According to PET-OMAD, anharmonic (SCPH), at 300 K (on a structure that the potential relaxed and DFT didn't), Na2AuBi (Cmcm) (temperature: 300) has an equilibrium volume at 300 K (SCPH, MLIP) of 26.77 Å^3/atom and a S_vib (300 K, SCPH, MLIP) of 189.2 J/(mol K).
According to PET-OMAD, anharmonic (SCPH), at 300 K (on a structure that the potential relaxed and DFT didn't), Be2Co (I4/mmm, no. 139) (temperature: 300) has an equilibrium volume at 300 K (SCPH, MLIP) of 8.39 Å^3/atom and a S_vib (300 K, SCPH, MLIP) of 45.6 J/(mol K).
According to PET-OMAD, anharmonic (SCPH), at 300 K (on a structure that the potential relaxed and DFT didn't), NaKRb2O4 (P-6m2, no. 187) (temperature: 300) has an equilibrium volume at 300 K (SCPH, MLIP) of 18.73 Å^3/atom and a S_vib (300 K, SCPH, MLIP) of 264.0 J/(mol K).
At the PET-OMat, anharmonic (SCPH), at 300 K, on a structure that the potential relaxed and DFT didn't level, MgLaGeH (P4/nmm, no. 129) (temperature: 300) shows an equilibrium volume at 300 K (SCPH, MLIP) of 19.37 Å^3/atom and a S_vib (300 K, SCPH, MLIP) of 108.4 J/(mol K).